Sn4CGe3 in Amm2 by PBEsol -> V/N 25.3 Å³ per atom
tetragonal La5SnSi2 in I4/mcm by r²SCAN -> number of electrons in occupied 5p states per Sn atom 3.0, mean energy of the filled tin 5p states measured from the Fermi level -1.73 eV, number of electrons in occupied 3p states per Si atom 2.8, mean energy of the filled silicon 3p states measured from the Fermi level -2.04 eV
Au4CuSn3 in Pmm2 by PET-MAD-S 1.6 (machine-learned potential) -> bulk modulus K 85 GPa
orthorhombic Nb3MnRh4 in Pmma by r²SCAN -> d_NN(Mn–Rh) 2.71 Å, d_NN(Nb–Rh) 2.71 Å
Mn3N in P6322 by HSE06 (remark: not the ground state; doubtful) -> V/N 14.1 Å³ per atom
orthorhombic Hg2ZnS3 in Cmc21, (110) facet, top layer HgZnS, then S, from the bulk band edges by HSE06 -> conduction band minimum below the vacuum level 4.97 eV
monoclinic RuPSe in P21/c by r²SCAN -> heat of formation -0.54 eV atom⁻¹
tetragonal Pd5AlI2 in I4/mmm by phonons alone in PBEsol, at 300 K -> electron mean free path at 300 K 7.1 nm
tetragonal TaCo2B2 in I4/mmm by SevenNet-l3i5 (machine-learned potential) -> V/N 9.7 Å³ per atom
orthorhombic Sr2ScGaO5, conduction electrons by HSE06+SOC -> thermopower S with 1e+18 carriers/cm³ at 600 K -484 uV/K, thermopower S with 1e+19 carriers/cm³ at 600 K -289 uV/K, thermopower S with 1e+20 carriers/cm³ at 600 K -118 uV/K
chlorargyrite (silver chloride) by LDA -> P-wave velocity 3.62 km s⁻¹, transverse elastic wave velocity 1.20 km s⁻¹, Debye temperature 143 K [measured: longitudinal speed of sound = 3.132 km/s (rock salt, 293 K, Hill average of single-crystal constants, ultrasonic pulse), transverse speed of sound = 1.194 km/s (rock salt, 295 K, Hill average of single-crystal elastic constants, ultrasonic pulse), Debye temperature = 183 K (298 K, calorimetric, room temperature fit)]
tetragonal Au3Ag2 in P4/m by PBEsol -> N(E) within ~0.4 eV of E_F 0.246 states/eV per atom